DFT results

| compound | symmetry | method | remark | result |
|---|---|---|---|---|
| Cd3Si8P8Br6 | No. 149 | r2SCAN+rVV10 | - | magnetic moment per formula unit 0.00 μB |
| MgCdSn2O6 | R3 | HSE06 | - | magnetic moment 0.00 μB per formula unit |
| SrNiMnAs2 | I-4m2 | r²SCAN | - | total magnetic moment 3.05 μB per formula unit |
| DyHgSn | No. 194 | r²SCAN | 4f moments left out | magnetic moment per formula unit 0.00 μB |
| VTe2 | Pa-3 | LDA | - | total spin moment 2.76 μB/formula unit |
| EuSe | No. 225 | PBEsol | - | net magnetisation per formula unit 6.94 μB |
| MgCu2-type ThRu2 | - | LDA | - | total magnetization 0.00 μB per formula unit |
| Sr4FeSbO8 | No. 65 | r2SCAN+U | - | magnetic moment per formula unit 0.00 μB |
| alpha-NiS | - | vdW-DF3-opt2 | - | net magnetic moment 0.00 μB/formula unit |
| monoclinic Ga2S3 | Cc | r2SCAN+rVV10 | - | net magnetic moment 0.00 μB per formula unit |
| AlSbOF4 | No. 4 | r²SCAN | - | total magnetic moment 0.00 μB per formula unit |
| Hf3Zr3MnSn2 | P-62m | r²SCAN | - | magnetic moment 2.77 μB/formula unit |
| AgZn7Ni8O16 | No. 166 | r2SCAN+U | the magnetic order is undecided | net magnetic moment 3.00 μB/formula unit |
| Fe3PbSn2 | No. 191 | WC | not the ground state | magnetic moment 6.34 μB/formula unit |
| LiCu2P | No. 164 | LDA | - | total magnetic moment 0.00 μB/formula unit |
| SrCuSeF | No. 129 | HSEsol | - | net magnetic moment 0.00 μB per formula unit |